Simulation summary

K4 N8 Pa3 U1 [R$\bar{3}$m, No. 166] by r²SCAN => U–N nearest-neighbor distance 2.29 Å, Pa–N nearest-neighbor distance 2.31 Å, K–N nearest-neighbor distance 2.99 Å
Cd2 Pb5 Se2 Te5 [Cm, No. 8] by GGA-PBEsol => lattice parameter along the a axis 7.626 Å, length of lattice vector b 4.398 Å, unit-cell parameter c 25.20 Å
La2 Mg1 O12 Sr2 Ti3 [P1, No. 1] by r²SCAN => electron band mass 1.10 mₑ
NaH [Fm-3m], (100) surface, ending in NaH over NaH, from the bulk band edges by r²SCAN => CBM depth below vacuum 0.19 eV
Al1 Mg14 Sn1 [Amm2, No. 38] by r²SCAN => Al 3p PDOS per atom integrated over occupied states 3.1, Al 3p-band center vs. E$_{F}$ (occupied states) -2.82 eV, Sn 5s PDOS per atom integrated over occupied states 1.8, Sn 5s-band center vs. E$_{F}$ (occupied states) -7.41 eV, Sn 5p PDOS per atom integrated over occupied states 3.8, Sn 5p-band center vs. E$_{F}$ (occupied states) -3.09 eV
Ba2 O1 Sb2 Zn2 [P6$_{3}$/mmc, No. 194] by r2SCAN+rVV10 => theoretical smallest valence-to-conduction band separation at the same k-point 1.02 eV, theoretical band gap in the presence of spin-orbit coupling 0.61 eV
As1 La1 P4 [P2$_{1}$/m, No. 11] by r²SCAN => stiffness coefficient c$_{46}$ -7.4 GPa
P4 Ru1 Si4 [P1, No. 1], electrons by r2SCAN + SOC => Seebeck coefficient S at T = 600 K and doping concentration 1e+18 cm⁻³ -617 μV/K, Seebeck coefficient S at T = 600 K and doping concentration 1e+19 cm⁻³ -421 μV/K, Seebeck coefficient S at T = 600 K and doping concentration 1e+20 cm⁻³ -238 μV/K, Seebeck coefficient S at T = 600 K and doping concentration 1e+21 cm⁻³ -105 μV/K
O6 Sr3 V1 [Cmc2$_{1}$, No. 36] by r²SCAN => Pugh ratio (K/G) 2.23, longitudinal sound velocity 4.97 km s⁻¹, shear-wave speed c$_{s}$ 2.63 km s⁻¹, average elastic wave velocity v$_{m}$ 2.94 km s⁻¹, Debye temperature 343 K, minimum lattice contribution to the thermal conductivity 0.87 W/(m·K)
Ru2 Si2 Y1 [I4/mmm, No. 139] by r²SCAN => worst-axis resistivity scaling figure of merit ρ$_{0}$ × λ 16.2 ×10⁻¹⁶ Ω m²
Ba2Gd(CO3)2F3 [Pbcn], at 600 K by r²SCAN => phonon thermal conductivity in the a direction inside one 100 nm grain 0.88 W/(m·K), lattice thermal conductivity κ$_{L}$ of an individual 100 nm crystallite along the b axis 0.85 W/(m·K), κ$_{L}$ along c in a single 100 nm grain 0.90 W/(m·K)
La1 O3 Pd1 [R$\bar{3}$c, No. 167] by r²SCAN => theoretical energy band gap 0.00 eV
As1 Co1 Ta4 [P4/mcc, No. 124] by r²SCAN => theoretical band gap in the presence of spin-orbit coupling 0.00 eV
Ba3Rh2WO9 [P63/mmc] by HSE => theoretical energy band gap 3.25 eV
As1 In3 Te4 Zn1 [P1, No. 1], electrons by r2SCAN + SOC => Seebeck coefficient S at T = 600 K and doping concentration 1e+18 cm⁻³ -305 μV/K, Seebeck coefficient S at T = 600 K and doping concentration 1e+19 cm⁻³ -145 μV/K, Seebeck coefficient S at T = 600 K and doping concentration 1e+20 cm⁻³ -110 μV/K
H2 S1 Th1 [Pmmn, No. 59] by HSE => theoretical energy band gap 2.64 eV